First-principles data

Q: What does r2SCAN+rVV10 give for Ba2CaAl2P4 in C2/m (at 300 K)?
A: The median group velocity v$_g$ of the heat carriers in the direction of maximum thermal conductivity is 1.8 km s⁻¹ and the median phonon lifetime (heat-carrying modes, κ$_{max}$ direction) is 8.1 ps.

Task: estimate the HSE06+SOC result for electron carriers in Sc$_2$SnTe$_4$ in C2/m.
Answer: largest ratio of power factor to scattering time at 300 K with a thermopower of at least 100 μV/K in magnitude 12 ×10¹⁰ W/(m K² s)

Task: estimate the r2SCAN+rVV10 result for Co(C$_2$H$_8$N$_2$)(C$_2$O$_4$) in P$\bar{1}$.
Answer: minimum N–H interatomic distance 1.02 angstrom, minimum H–C interatomic distance 1.09 angstrom, minimum C–O interatomic distance 1.25 angstrom and minimum Co–O interatomic distance 2.10 angstrom

Task: estimate the DFT (r2SCAN) result for Au8Zn2Sn in C2/m.
Answer: resistivity × MFP, worst axis 13.3 ×10⁻¹⁶ Ω m²

Task: estimate the hybrid DFT (HSE06) result for the (101) surface of ordered AgIn$_{0.5}$Al$_{0.5}$Se$_2$ in I$\bar{4}$ (Se-terminated, with Al, Se and In beneath, from the bulk band edges).
Answer: E$_{vac}$ − E$_{CBM}$ 4.68 eV

Task: estimate the r2SCAN+SOC result for electron carriers in CaPd$_2$F$_6$ in C2/c (remark: The undoped crystal's own electrons and holes change the coefficient by 10 μV/K or more up to 10¹⁸ per cm³ at 600 K and up to 10¹⁹ at 900 K, and the second set's often at heavier doping and lower temperature too. Those values, of which some even have their sign reversed, hang on the gap, and on giving electrons and holes the same relaxation time. r2SCAN usually makes a gap too narrow. HSE06 gives these bands a gap of 2.71 eV).
Answer: maximum S²σ/τ at 300 K 12 ×10¹⁰ W/(m K² s), maximum S²σ/τ at 600 K 23 ×10¹⁰ W/(m K² s) and maximum S²σ/τ at 900 K 28 ×10¹⁰ W/(m K² s)

Q: What does r2SCAN+rVV10 give for the (110) surface of Ru$_2$PtNiAl$_4$ in P4/mmm (6.4 Å thick)?
A: The surface energy is 2.28 J/m².

Q: What does r2SCAN with HSE06 band edges give for a vacancy on the O sublattice (V$_{\mathrm{O}}$) in Ba$_6$SnNb$_4$O$_{18}$ in R$\bar{3}$m (Wyckoff site 18h, x = 0.16, y = 0.84, z = 0.53) (remark: further charges may be stable)?
A: The E$_{ZPL}$ (hole capture, initial charge +1) is 3.55 eV, the relaxation energy for hole capture in charge state +1 is 1.09 eV, the average phonon energy ⟨ħω⟩ for hole trapping at a defect of charge +1 is 65 meV, the lower bound to the Huang-Rhys S factor for hole capture at a centre in charge state +1 is 16.8 and the peak emission energy E$_{em}$ for hole capture at charge +1 (if radiative) is 2.47 eV.